{"formula": "Ba1 Co3 La2 O9", "sg": "No. 2", "xc": "r2SCAN", "TCW [K]": -367}
{"formula": "Cr1 N1 Pt1 Ti2", "sg": "No. 123", "xc": "r2SCAN", "remark": "With all its spins parallel, the crystal lies 67 meV per spin above this order in r2SCAN, which is far less than in the model. So its spins don't follow the model, and none of these values can be relied on", "TCW [K]": -518}
{"formula": "B1 Bi1 Ni2 O10 P2", "sg": "No. 11", "xc": "r2SCAN+U", "TCW [K]": -8.4}
{"formula": "Li1 Na3 O6 Ru1 Zn1", "sg": "No. 5", "xc": "r2SCAN", "TCW [K]": 76}
{"formula": "Tutton salt Rb₂Mn(SeO₄)₂·6H₂O", "xc": "r2SCAN+U", "TCW [K]": 0.15}
{"formula": "Gd1 La1 O8 V2", "sg": "No. 119", "xc": "r2SCAN", "TCW [K]": 0.050}
{"formula": "Cs4 Cu1 K2 O8 Si2", "sg": "No. 136", "xc": "r2SCAN+U", "TCW [K]": -0.72}
{"formula": "CuAl(SO4)2Cl·14H2O", "sg": "P-1", "xc": "r2SCAN+U+rVV10", "TCW [K]": -0.050}
{"formula": "Ru3 Sc1 V2", "sg": "No. 123", "xc": "r2SCAN", "TCW [K]": 83}
{"formula": "Cr1 Rb1 S3 V1", "sg": "No. 11", "xc": "r2SCAN", "TCW [K]": -805}
{"formula": "Mn2(PO4)Cl", "sg": "Pna21", "xc": "r2SCAN+U", "TCW [K]": -77}
{"formula": "Hf1 O6 Sc1 W1", "sg": "No. 102", "xc": "r2SCAN+U", "TCW [K]": -6.3}